orthorhombic NiSi(001) grown on hexagonal Ti(10-10) | r2SCAN+rVV10 | ideal work of separation: 4.41 J m-2 | closest atomic contact across the interface: 2.42 angstrom | V_CPD: 0.680 eV
tetragonal NbP(103) grown on NaTl-type LiGa(111), coincidence cell 2 | r2SCAN+rVV10 | ideal work of separation: 1.55 J m-2 | closest atomic contact across the interface: 2.36 angstrom | V_CPD: 1.87 eV
cubic K2Se(111) grown on orthorhombic Sr2Ge(010), coincidence cell 2 | r2SCAN+rVV10 | ideal work of separation: 0.414 J m-2 | closest atomic contact across the interface: 3.05 angstrom | interface dipole: -2.09 eV
Sc(0001) on Ta2B(101) (CuAl2 structure) | r2SCAN+rVV10 | ideal work of separation: 3.89 J m-2 | metal–substrate work of adhesion W_a (not exceeding 2σ_metal): 3.00 J m-2 | contact angle θ: 0 ° | interfacial distance: 1.89 angstrom